DFT results

At the r2SCAN level, a (010) slab of Ge4Y3 (Cmcm) (outermost layer Y, subsurface 2 Ge) shows a work function of 2.72 eV. At the LDA level, Te substituting for P in a sheet of RhPCl2 (1 in 9) (remark: doubtful) shows a work function of 5.91 eV. According to r2SCAN, a (301) slab of alpha-niobium hemicarbide (Pnma) has a work function of 4.22 eV. At the r2SCAN+D3(BJ)-ATM level, a (11-20) slab of vanadium aluminium carbide (R3m) (thickness t = 8.6 Å) shows a work function of 3.80 eV. According to r2SCAN, a (10-11) slab of Fe6Ge2Si (P-62m) has a work function of 4.28 eV. According to r2SCAN, a (110) slab of Ho5Mg24 (I-43m) (outermost layer 2 Mg, subsurface HoMg2) has a work function of 3.48 eV. At the HSE06 level, a (10-10) slab of Co3Nb2Sn (P63/mmc) (thickness t = 8.6 Å) shows a work function of 4.19 eV. According to r2SCAN, a (210) slab of scandium monocarbide (Pnma) (outermost layer C, subsurface Sc) has a work function of 3.47 eV. At the r2SCAN level, a (121) slab of Mn4Ni (I4/m) shows a work function of 4.40 eV. At the r2SCAN level, a (11-20) slab of FeZn3 (P63/mmc) shows a work function of 4.39 eV. At the r2SCAN level, a (311) slab of half-Heusler AuLiSb (outermost layer half a layer of Sb, subsurface Au) shows a work function of 4.23 eV. According to r2SCAN, a (010) slab of Ba8Mg2Sr (C2/m) (outermost layer Ba8Mg2Sr, subsurface Ba8Mg2Sr) has a work function of 2.48 eV. At the r2SCAN+rVV10 level, a (110) slab of AuCa3N (Pm-3m) shows a work function of 2.78 eV. At the r2SCAN+SOC level, a (10-10) slab of Au2MgY (P63/mmc) (thickness t = 4.0 Å) shows a work function of 3.57 eV. According to HSE12s, a (10-11) slab of Au2Ni3Sn2 (R-3m) (thickness t = 11.0 Å) has a work function of 4.59 eV. According to r2SCAN, the (110) surface of Zr6Al2O (Fm-3m) has a work function of 3.35 eV. At the r2SCAN+rVV10 level, a (10-10) slab of GaGeSb (P-3m1) (outermost layer 2 Ga, subsurface GeSb) shows a work function of 3.99 eV. According to r2SCAN, a (100) slab of CoGa5Tm (P4/mmm) (outermost layer half a layer of Ga, subsurface TmCoGa2) has a work function of 4.45 eV. At the r2SCAN level, a (01-18) slab of C4Th3Zr (R-3m) shows a work function of 2.96 eV. At the r2SCAN-L level, a (0001) slab of Sn2Ta (P6422) (thickness t = 7.4 Å) shows a work function of 4.18 eV. At the r2SCAN level, the (221) surface of Sr2Pd6Ge (C2/m) shows a work function of 3.58 eV. At the r2SCAN level, a (01-11) slab of Cu2Rh (P-3m1) (outermost layer Cu2Rh, subsurface Cu2Rh) shows a work function of 4.92 eV. At the HSE06 level, a (110) slab of Co2FePt (P4mm) (thickness t = 3.7 Å) (remark: doubtful: the cells may be in different spin or electronic states, so their differences needn't come from the stated change) shows a work function of 4.53 eV. According to WC, a (110) slab of AlMoNi2 (P4/mmm) (thickness t = 7.6 Å) has a work function of 4.32 eV. According to PBEsol, a (0001) slab of GaSn3Zr5 (P63/mcm) has a work function of 3.58 eV. According to r2SCAN+rVV10, a (0001) slab of shandite-type Rh3S2Tl2 has a work function of 4.75 eV. At the r2SCAN+SOC level, the (11-20) surface of WMo3Ru4 (P-6m2) (6.9 Å film) shows a work function of 4.16 eV. According to r2SCAN, a (001) slab of B3CNb3 (Cmcm) (outermost layer B3CNb3, subsurface B3CNb3) has a work function of 4.02 eV. At the r2SCAN level, a (110) slab of CrMnTa (Imma) (outermost layer CrMn, subsurface Ta) shows a work function of 4.19 eV. According to r2SCAN+rVV10, an isolated sheet of PbSe2Sn (parallel-stacked bilayer, Pb on top of Sn) (remark: doubtful) has a work function of 5.41 eV. At the LDA level, the (100) surface of GaSb (I-4m2) (13.6 Å film) shows a work function of 4.57 eV. Experimentally, GaSb (F-43m) has a work function of 4 eV (single crystal, (100) face, p-type). According to r2SCAN, a (010) slab of Mg5Rh6Sn (Cmmm) (thickness t = 6.6 Å) has a work function of 4.33 eV.